Calculated properties

[mBEEF] NbO2 (I4_1/amd): unit cell volume (Z = 4) = 140.8 Å³
[PET-MAD-S 1.6 (machine-learned potential)] Rb3YBr6 (R-3): conventional cell volume (hexagonal axes, Z = 3) = 1247 Å³, volume per atom = 41.56 Å³
[PBE] Ag5Pd3 (I4/mmm): cell volume V = 268.3 Å³, number of formula units Z = 2, volume per atom = 16.77 Å³
[PET-OMat-S (machine-learned potential)] Ti2Ag (I4/mmm): unit cell volume = 103.9 Å³, number of atoms in the cell = 6
[PBE] LaPS (P2_1/m): cell volume V (12 atoms) = 279.6 Å³
[PET-OMAD-S (machine-learned potential)] HfZrSe4 (P-4m2): unit cell volume = 139.2 Å³, number of formula units Z = 1, volume per atom = 23.21 Å³
[r2SCAN] Ge3C5 (Cm): volume of the conventional unit cell (16 atoms) = 165.5 Å³
[LDA] B3 TiC: volume of the conventional unit cell (8 atoms) = 100.7 Å³